DFT results

Calculations on tetragonal YRuGe in P4/nmm with r2SCAN yield a net magnetic moment of 0.00 μB/formula unit.